| Crystal | Space group | Functional | Remark | Result |
|---|---|---|---|---|
| CaAgScF6 | P4_2nm, #102 | DFT (r2SCAN) | signs depend on the cell's orientation | second-harmonic coefficient (d31) -0.42 pm/V; second-harmonic coefficient (d33) -0.22 pm/V |
| dehydrated natrolite (Na2Al2Si3O10) | C2, #5 | DFT (r2SCAN) | signs depend on the cell's orientation | second-harmonic coefficient (d16) 0.11 pm/V; second-harmonic coefficient (d14) -0.08 pm/V; second-harmonic coefficient (d22) -0.08 pm/V; second-harmonic coefficient (d23) -0.04 pm/V |
| zincblende ZnO | - | DFT (r2SCAN) | signs depend on the cell's orientation | second-harmonic coefficient (d14) -20.8 pm/V |
| wurtzite-derived Mg2SbN3 | - | DFT (r2SCAN) | signs depend on the cell's orientation | second-harmonic coefficient (d31) -4.35 pm/V; second-harmonic coefficient (d33) 1.17 pm/V; second-harmonic coefficient (d32) -0.75 pm/V |
| Cu2ZnSiS4 | Pmn2_1, #31 | DFT (r2SCAN) | signs depend on the cell's orientation | second-harmonic coefficient (d33) 9.25 pm/V; second-harmonic coefficient (d31) 2.54 pm/V; second-harmonic coefficient (d32) 0.36 pm/V |
| Na2CdGe2S6 | Cc | DFT (r2SCAN) | signs depend on the cell's orientation | second-harmonic coefficient (d12) -4.62 pm/V; second-harmonic coefficient (d31) 4.18 pm/V; second-harmonic coefficient (d13) 3.44 pm/V; second-harmonic coefficient (d33) -3.33 pm/V; second-harmonic coefficient (d11) -2.23 pm/V; second-harmonic coefficient (d32) 0.17 pm/V |
| AlGeP | P3m1, #156 | DFT (r2SCAN) | signs depend on the cell's orientation | second-harmonic coefficient (d33) -43.8 pm/V; second-harmonic coefficient (d31) 9.60 pm/V; second-harmonic coefficient (d22) 5.57 pm/V |
| CaSnTeO6 | P312 | DFT (r2SCAN) | signs depend on the cell's orientation | second-harmonic coefficient (d22) 0.49 pm/V |